- intermetallic InSn2Bi (space group Pmmn, #59): r²SCAN+rVV10 interband ε2 (0.5 eV) 158, interband ε2 (0.75 eV) 79, interband ε2 (1 eV) 50, interband ε2 (1.25 eV) 47, interband ε2 (1.5 eV) 52, interband ε2 (2 eV) 29
- strontium yttrium silver selenide (SrYAgSe3) (space group C2/m, #12): r²SCAN+rVV10 nearest neighbours (Ag–Se) 2.63 Å, nearest neighbours (Y–Se) 2.86 Å, nearest neighbours (Sr–Se) 3.09 Å
- F6GeLiRb (space group P312, #149), +3% biaxial strain in the (11-20) plane: mBEEF theoretical smallest direct gap 6.872 eV
- rubidium aluminum tin silicide (Rb2Al2SnSi) (space group P4mm, #99): DFT (r2SCAN) unscreened plasma energy of free electrons 2.48 eV, least unscreened plasma energy over polarisations 0.21 eV, lowest plasmon 9.77 eV, sunlight absorbed by an opaque piece 60 %, daylight through a 10 nm film 29 %, width of hyperbolic range 0.37 eV